DFT results

## hexagonal Gd2PtAs2 (P6_3/mmc)
r2SCAN results
formation energy: -1.50 eV/atom

## trigonal Pb2SeBr2 (P-3m1)
r2SCAN+rVV10 results
formation energy: -0.87 eV/atom